{"formula": "AuInSe2", "sg": "C2", "xc": "r²SCAN+rVV10", "V_zz at the In nucleus [×10²¹ V/m²]": 10.6, "EFG asymmetry (In)": 0.46, "In quadrupolar coupling magnitude [MHz]": 198, "highest In NQR frequency [MHz]": 32.4, "V_zz at the Se nucleus [×10²¹ V/m²]": -15.4, "EFG asymmetry (Se)": 0.27}
{"formula": "Ni5SbTe2", "sg": "I4/mmm", "xc": "r²SCAN+rVV10", "V_zz at the Sb nucleus [×10²¹ V/m²]": -2.92, "EFG asymmetry (Sb)": 0.00, "Sb quadrupolar coupling magnitude [MHz]": 38.3, "highest Sb NQR frequency [MHz]": 11.5, "V_zz at the Te nucleus [×10²¹ V/m²]": -5.78, "EFG asymmetry (Te)": 0.00}
{"formula": "Au2Ga8Pd", "sg": "C2/m", "xc": "DFT (r2SCAN)", "V_zz at the Pd nucleus [×10²¹ V/m²]": -1.25, "Pd quadrupolar coupling magnitude [MHz]": 19.9, "highest Pd NQR frequency [MHz]": 5.91}
{"formula": "La2NNi", "sg": "Cmcm", "xc": "DFT (r2SCAN)", "V_zz at the Ni nucleus [×10²¹ V/m²]": 3.75, "EFG asymmetry (Ni)": 0.53, "Ni quadrupolar coupling magnitude [MHz]": 14.7, "highest Ni NQR frequency [MHz]": 7.67, "V_zz at the N nucleus [×10²¹ V/m²]": -0.99, "EFG asymmetry (N)": 0.11}
{"formula": "Cu5Ga2S7", "sg": "C2", "xc": "DFT (r2SCAN)", "V_zz at the Ga nucleus [×10²¹ V/m²]": 2.08, "EFG asymmetry (Ga)": 0.14, "Ga quadrupolar coupling magnitude [MHz]": 8.62, "highest Ga NQR frequency [MHz]": 4.32}
{"formula": "Al12Mg16Sr", "sg": "R3m", "xc": "DFT (r2SCAN)", "V_zz at the Sr nucleus [×10²¹ V/m²]": -0.55, "EFG asymmetry (Sr)": 0.00, "Sr quadrupolar coupling magnitude [MHz]": 4.02, "highest Sr NQR frequency [MHz]": 0.671}
{"formula": "AsCrO6V", "sg": "P4_2nm", "xc": "r²SCAN+U", "V_zz at the Cr nucleus [×10²¹ V/m²]": 1.12, "EFG asymmetry (Cr)": 0.87, "Cr quadrupolar coupling magnitude [MHz]": 4.07, "highest Cr NQR frequency [MHz]": 2.28, "V_zz at the V nucleus [×10²¹ V/m²]": 9.48, "EFG asymmetry (V)": 0.10}
{"formula": "Br4Cl2Cs2Se", "sg": "I4/mmm", "xc": "r²SCAN+rVV10", "V_zz at the Cs nucleus [×10²¹ V/m²]": -0.86, "EFG asymmetry (Cs)": 0.00, "Cs quadrupolar coupling magnitude [MHz]": 0.071, "highest Cs NQR frequency [MHz]": 0.015, "V_zz at the Se nucleus [×10²¹ V/m²]": 8.42, "EFG asymmetry (Se)": 0.00}
{"formula": "CaLaMg4Ir2", "sg": "Amm2", "xc": "DFT (r2SCAN)", "V_zz at the Ca nucleus [×10²¹ V/m²]": 3.56, "EFG asymmetry (Ca)": 0.91, "Ca quadrupolar coupling magnitude [MHz]": 3.52, "highest Ca NQR frequency [MHz]": 0.686, "V_zz at the La nucleus [×10²¹ V/m²]": 8.38}
{"formula": "CsAlF4·2H2O", "sg": "C2/c", "xc": "DFT (r2SCAN)", "V_zz at the Cs nucleus [×10²¹ V/m²]": 5.38, "EFG asymmetry (Cs)": 0.36, "Cs quadrupolar coupling magnitude [MHz]": 0.446, "highest Cs NQR frequency [MHz]": 0.094, "V_zz at the Al nucleus [×10²¹ V/m²]": 1.22, "EFG asymmetry (Al)": 0.33}
{"formula": "NiCuAl", "sg": "Pnma", "xc": "DFT (r2SCAN)", "V_zz at the Ni nucleus [×10²¹ V/m²]": -2.63, "EFG asymmetry (Ni)": 0.10, "Ni quadrupolar coupling magnitude [MHz]": 10.3, "highest Ni NQR frequency [MHz]": 5.17, "V_zz at the Cu nucleus [×10²¹ V/m²]": 2.38, "EFG asymmetry (Cu)": 0.37}
{"formula": "Ga3Pd4SiSr2", "sg": "P-4m2", "xc": "DFT (r2SCAN)", "V_zz at the Sr nucleus [×10²¹ V/m²]": 0.10, "EFG asymmetry (Sr)": 0.70, "Sr quadrupolar coupling magnitude [MHz]": 0.741, "highest Sr NQR frequency [MHz]": 0.119, "V_zz at the Si nucleus [×10²¹ V/m²]": -2.30, "EFG asymmetry (Si)": 0.00}
{"formula": "CrHf2Rh", "sg": "P4/mmm", "xc": "DFT (r2SCAN)", "V_zz at the Hf nucleus [×10²¹ V/m²]": -0.47, "EFG asymmetry (Hf)": 0.00, "Hf quadrupolar coupling magnitude [MHz]": 38.1, "highest Hf NQR frequency [MHz]": 8.16, "V_zz at the Cr nucleus [×10²¹ V/m²]": 2.79, "EFG asymmetry (Cr)": 0.00}
{"formula": "AlInMg14", "sg": "P4/mmm", "xc": "DFT (r2SCAN)", "V_zz at the In nucleus [×10²¹ V/m²]": 2.66, "EFG asymmetry (In)": 0.00, "In quadrupolar coupling magnitude [MHz]": 49.7, "highest In NQR frequency [MHz]": 8.29, "V_zz at the Al nucleus [×10²¹ V/m²]": 0.43, "EFG asymmetry (Al)": 0.00}
{"formula": "SrGa6", "sg": "P4/mmm", "xc": "DFT (r2SCAN)", "V_zz at the Sr nucleus [×10²¹ V/m²]": -0.90, "EFG asymmetry (Sr)": 0.00, "Sr quadrupolar coupling magnitude [MHz]": 6.62, "highest Sr NQR frequency [MHz]": 1.10}
{"formula": "La3O14SbSi2Zn3", "sg": "P321", "xc": "DFT (r2SCAN)", "V_zz at the Si nucleus [×10²¹ V/m²]": -1.75, "EFG asymmetry (Si)": 0.00}